Computed values

Calculations on Sn on Ga's site next to a vacancy of In in InGaZnO4 (P2/m) (an ordered alloy) with hybrid DFT (HSE06) (remark: Sn_Ga–v_In(-2) can rearrange into a lower defect; Sn_Ga–v_In can rearrange into a lower defect) yield a binding energy for Sn_Ga[+] + V_In[3-] -> (Sn_Ga-V_In)[2-] (energy cost of separating the pair) of 0.94 eV.

With hybrid DFT (HSE06), we obtain for monoclinic Ca₂FeIrO₆ (P2₁/c, monoclinic) a calculated minimum direct energy gap of 1.43 eV.

With HSE12s, we obtain for monoclinic Ag₄Fe₂SSe₇Sn₂ (Pm, monoclinic) (under an applied pressure of 4 GPa) a calculated bandgap energy of 1.3 eV.

Calculations on monoclinic CoFe₃Ni₄ (C2/m, monoclinic) with DFT (r2SCAN) yield a magnetization M of 1.6 μB/atom.

With the study of a defect (r²SCAN, against HSE06's band edges), we obtain for the point defect Si_P in cubic AlIn₃P₄ (P4̄3m, cubic) a mid-gap defect formation energy in the most favourable chemical-potential limit of 1.06 eV.

With DFT (r2SCAN), we obtain for a (100)-oriented surface of orthorhombic GePd₂Sr₂ (Fdd2, orthorhombic) (terminated by half a layer of Ge over Sr and, on the other side, terminated by half a layer of Ge over SrPd, SrPd, Ge and SrPd) a mean specific surface energy of 0.85 J/m² and a mean surface stress (f_xx + f_yy)/2 (tension positive) of 1.0 N/m.

Calculations on Zn3In2F8 (C2/m) (at 300 K) with r²SCAN+rVV10 yield a median mean free path of heat-carrying phonons of 22 nm, a κ-weighted median phonon speed of 1.7 km s⁻¹ and a median τ of heat-carrying phonons of 12 ps.

With hybrid DFT (HSE06), we obtain for monoclinic CsCuTe₃ (C2/c, monoclinic) a calculated bandgap energy of 1.0 eV.

With GW (G0W0@r²SCAN), we obtain for orthorhombic MgP₄Si₂Zn (P222₁, orthorhombic) (start: r²SCAN) a calculated bandgap energy of 2.2 eV.

With r²SCAN+rVV10, we obtain for orthorhombic Ni₂Si(100) deposited on rhombohedral Ba₂PCl(101̄4) (remark: this method failed a lab check: work of separation) an interface separation energy of 1.54 J/m².

Calculations on monoclinic AuGaSr₂ (P2₁/m, monoclinic) with DFT (r2SCAN) yield a first-neighbor distance r(Au–Ga) of 2.64 Å, a first-neighbor distance r(Sr–Au) of 3.21 Å and a first-neighbor distance r(Sr–Ga) of 3.22 Å.

With DFT (r2SCAN), we obtain for orthorhombic Fe₂RbS₃ (Cmcm, orthorhombic) (absolute temperature 300 K) a median speed of the phonons responsible for heat conduction along the easiest heat-flow direction of 2.2 km s⁻¹ and a median relaxation time τ of the heat carriers in the direction of maximum thermal conductivity of 3.3 ps.

With DFT (r2SCAN), we obtain for tetragonal CrP₂RhSr (I4̄m2, tetragonal) a magnitude of e²qQ/h at the Cr site of 7.23 MHz, a highest Cr NQR frequency of 3.62 MHz, an electric field gradient (EFG) V_zz at rhodium nuclei of 3.32 ×10²¹ V/m², a η of the EFG at Rh of 0.00, an electric field gradient (EFG) V_zz at phosphorus nuclei of -2.48 ×10²¹ V/m² and a η of the EFG at P of 0.99.

Calculations on tetragonal HgLi₂SiTe₄ (I4̄2m, tetragonal) with DFT (r2SCAN) yield a mass per unit volume of 5.11 g/cm3, an energy relative to competing phases of 5 meV atom⁻¹ and a crystal binding energy relative to isolated atoms of 2.71 eV/atom.

With DFT (r2SCAN), we obtain for rhombohedral B₆BrK₃O₁₀ (R3m, rhombohedral) (remark: without LO-TO splitting) a highest phonon wavenumber at q = 0 (without LO–TO splitting) of 1430 cm-1.

With DFT (r2SCAN), we obtain for a neutral Mn vacancy in MnV2Se3 (P63/mmc) a vacancy-induced change in total magnetic moment of 4.43 μB.

Calculations on trigonal Cr₂CsO₈Pd (P3̄, trigonal) with DFT (r2SCAN) yield a magnitude of e²qQ/h at the Cr site of 3.36 MHz and a highest Cr NQR frequency of 1.69 MHz.

Calculations on hexagonal AlCd₂ (P6̄2m, hexagonal) with DFT (r2SCAN) yield a calculated bandgap energy of 0.0 eV.

With DFT (r2SCAN), we obtain for BaMgPt2Si2 (P-3m1) an electric field gradient (EFG) V_zz at barium nuclei of -11.5 ×10²¹ V/m², a η of the EFG at Ba of 0.00, a magnitude of e²qQ/h at the Ba site of 65.8 MHz, a highest Ba NQR frequency of 32.9 MHz, an electric field gradient (EFG) V_zz at magnesium nuclei of 0.94 ×10²¹ V/m² and a η of the EFG at Mg of 0.00.

With derived from AMSET without the carriers' screening of phonons (r²SCAN's bands fitted to HSE06's, with spin-orbit coupling), and from the phonons' Boltzmann equation (r²SCAN+rVV10), we obtain for tetragonal AlInSb₂ (I4̄2d, tetragonal) (temperature: 300) a maximum p-type thermoelectric figure of merit at 600 K (κ_L scaled from 300 K) of 0.23.

Calculations on orthorhombic Au₅Ge₂La (Immm, orthorhombic) with DFT (r2SCAN) yield a ⟨V_Bader⟩(La) of 22.7 Å3, a ⟨V_Bader⟩(Au) of 21.6 Å3 and a ⟨V_Bader⟩(Ge) of 15.9 Å3.

With DFT (r2SCAN), we obtain for rhombohedral AsBiTi₂ (R3̄m, rhombohedral) (using the Zr₂BiAs cell parameters) an elastic constant C13 of 23.55 GPa, an elastic constant C33 of 89.10 GPa, an elastic constant C44 of 29.21 GPa, a polycrystalline Poisson's ratio ν (Hill average) of 0.259, a polycrystalline longitudinal sound velocity of 3.528 km s⁻¹ and a transverse sound velocity v_t of the polycrystalline aggregate of 2.011 km s⁻¹.

With r²SCAN+rVV10, we obtain for Pb2Se5 (P1) a ΔE_hull of 88 meV atom⁻¹, a crystal binding energy relative to isolated atoms of 3.11 eV/atom, a mass per unit volume of 6.95 g/cm3 and a formation energy with SOC of -0.235 eV/atom.

With DFT (r2SCAN), we obtain for monoclinic AsIrP (P2₁/c, monoclinic) an electron density-of-states effective mass of 0.94 m_0, a conduction band effective density of states N_c at 300 K of 2.3e+19 cm⁻³, an energy separation to the next conduction band of 1.01 eV, an effective hole mass of 0.41 m_0, a valence band DOS mass of 0.50 m_0 and a N_v at 300 K of 8.9e+18 cm⁻³.

With DFT (r2SCAN), we obtain for monoclinic OSc₃Zn (C2/m, monoclinic) a ⟨V_Bader⟩(Sc) of 15.1 Å3, a ⟨V_Bader⟩(Zn) of 31.0 Å3 and a ⟨V_Bader⟩(O) of 12.6 Å3.

Calculations on monoclinic gallium orthoniobate (P2/c, monoclinic) with HSE06+BSE yield an E_b^exc of the direct-exciton ground state of 0.636 eV, a photon energy of the first optically allowed exciton resonance of 4.247 eV and a refractive index at 589 nm including excitonic effects of 2.301.

With r²SCAN + spin-orbit coupling, we obtain for La2ZnSnS5 (Cmc21) (remark: The undoped crystal's own electrons and holes change the coefficient by 10 μV/K or more up to 10¹⁹ per cm³ at 900 K, and the second set's often at heavier doping and lower temperature too. Those values hang on the gap, and on giving electrons and holes the same relaxation time. r2SCAN usually makes a gap too narrow. HSE06 gives these bands a gap of 1.09 eV) a Seebeck coefficient α at 600 K without doping of -30 μV/K and a Seebeck coefficient α at 900 K without doping of -63 μV/K.

With r²SCAN+U, we obtain for tetragonal Cu₃O₈Pb₂SmSr₂ (P4/mmm, tetragonal) an average volume per atom of 15 A^3/atom.

With DFT (r2SCAN), we obtain for monoclinic NpO₅S (C2/c, monoclinic) an effective mass of electrons of 2.70 m_0.

Calculations on tetragonal Pd₂Si₄TiV (P4/mmm, tetragonal) with hybrid DFT (HSE06) yield a lowest zone-center optical phonon frequency (negative if imaginary) of 59.66 cm-1.

Calculations on the point defect V_Ba[0] in tetragonal As₂BaCr₂ (I4/mmm, tetragonal) (barium chemical potential at its upper limit) with DFT (r2SCAN) yield a formation energy without structural relaxation of 3.99 eV and a Δμ_tot of 0.0 μB.

With DFT (r2SCAN), we obtain for orthorhombic CuSbSe (Pnma, orthorhombic) a shear modulus G of 24.6 GPa, a Young's modulus of 64.7 GPa, a Poisson's coefficient ν of 0.31, a mass per unit volume of 5.90 g/cm3, a bulk modulus of 58.0 GPa and an A_U of 0.89.